Calculated properties

With SCAN, we obtain for Fr2KAlCl6 (space group Fm-3m) a unit cell volume of 1210 Å³ and a number of formula units Z of 4.

With LDA, we obtain for GeSi3 (space group No. 156) a unit cell volume of 80.20 Å³ and a number of formula units Z of 1.

Calculations on ScAlN2 (space group P3m1) with PET-MAD-S 1.6 (machine-learned potential) yield a unit cell volume of 49.53 Å³, a number of formula units Z of 1 and a volume per atom of 12.38 Å³.

With PBEsol, we obtain for AgZn5Ga4 (space group R-3m) a cell volume V (hexagonal axes) of 472.9 Å³ and a number of atoms in the cell of 30.

With PBEsol+D3, we obtain for CdHg2S3 (space group Cm) a volume of the unit cell of 591.2 Å³, a number of atoms in the cell of 24 and a volume per atom of 24.63 Å³.

Calculations on NaLi2LuP2 (space group No. 164) with r2SCAN yield a unit-cell volume of 102.7 Å³ and a number of formula units Z of 1.

With r2SCAN+D4, we obtain for Ga4BAs4Sb (space group No. 160) a unit-cell volume (hexagonal axes) of 655.5 Å³ and a number of formula units Z of 3.

With r2SCAN0, we obtain for orthorhombic tungsten ditelluride a unit cell volume (12 atoms) of 331.3 Å³.

With r2SCAN+rVV10, we obtain for Tl2AsHS4 (space group No. 1) a unit-cell volume of 191.6 Å³ and a number of atoms in the cell of 8.

With r2SCAN+D3(BJ), we obtain for VMoSSe3 (space group No. 156) a cell volume V of 118.1 Å³ and a number of formula units Z of 1.

Calculations on AuPd3 (space group No. 25) with PET-MAD-S 1.6 (machine-learned potential) yield a cell volume (4 atoms) of 62.89 Å³.

With r2SCAN, we obtain for CsAuO2 (space group No. 12) a unit cell volume (8 atoms) of 166.2 Å³ and a volume per atom of 20.77 Å³.

Calculations on CuB6S3 (space group No. 148) with PBE yield a volume of the conventional unit cell (hexagonal axes, Z = 6) of 732.0 Å³ and a volume per atom of 12.20 Å³.

Calculations on CoZn2In (space group No. 4) with r2SCAN yield a conventional cell volume of 1302 Å³ and a number of atoms in the cell of 80.

With HSE06+D3, we obtain for SeOCl2 (space group No. 11) a volume of the conventional unit cell (Z = 2) of 216.5 Å³ and a volume per atom of 27.06 Å³.

With MACE-MPA-0 (machine-learned potential), we obtain for K2TaNbO6 (space group No. 99) a conventional cell volume of 133.8 Å³, a number of atoms in the cell of 10 and a volume per atom of 13.38 Å³.

With SevenNet-l3i5 (machine-learned potential), we obtain for Ca2ZrTiO6 (space group Pmm2) a unit-cell volume of 140.4 Å³ and a number of atoms in the cell of 10.

With r2SCAN, we obtain for Cs2InBiIBr5 (space group No. 1) (remark: doubtful) a conventional cell volume (10 atoms) of 419.3 Å³.

With r2SCAN, we obtain for Cu2In2Se3S (space group C2) a unit-cell volume of 378.4 Å³ and a number of formula units Z of 2.

With HSE06, we obtain for Hf3Co4Ge4 (space group Immm) a unit cell volume (Z = 2) of 317.6 Å³ and a volume per atom of 14.44 Å³.

With HISS, we obtain for SrPb2Se3 (space group No. 12) a unit cell volume (Z = 2) of 357.3 Å³.

Calculations on YPb3 (space group Pm-3m) with PET-OMat-S (machine-learned potential) yield a conventional cell volume of 117.6 Å³, a number of formula units Z of 1 and a volume per atom of 29.39 Å³.

With LDA, we obtain for MgZn2SnSe4 (space group I-42m) a unit-cell volume of 409.9 Å³ and a number of formula units Z of 2.

With PBEsol, we obtain for BaSr2CaO4 (space group No. 65) a volume of the conventional unit cell of 269.7 Å³ and a number of formula units Z of 2.

Calculations on AgTh2V3O12 (space group No. 141) with r2SCAN yield a unit-cell volume (Z = 4) of 1041 Å³ and a volume per atom of 14.46 Å³.

Calculations on Al2SiO5 (space group No. 63) with HSE06 yield a unit-cell volume of 293.3 Å³ and a number of atoms in the cell of 32.

Calculations on Zn2ZrTi (space group No. 99) with rev-vdW-DF2 yield a unit cell volume of 67.99 Å³ and a number of formula units Z of 1.

Calculations on B2 CoGa (space group Pm-3m) with PET-OMat-S (machine-learned potential) yield a unit cell volume (2 atoms) of 23.96 Å³.

Calculations on Zn16PbSn15As8P24 (space group P1) with r2SCANh yield a volume of the conventional unit cell (Z = 1) of 1485 Å³ and a volume per atom of 23.21 Å³.

Calculations on Ni5Cu (space group P-6m2) with PBEsol yield a cell volume (Z = 1) of 63.28 Å³.

Calculations on Rb2SiP2 (space group No. 72) with PBEsol yield a unit cell volume (Z = 4) of 580.5 Å³.

Calculations on Cu8Sn3 (space group No. 12) with PBEsol yield a cell volume (Z = 2) of 312.2 Å³.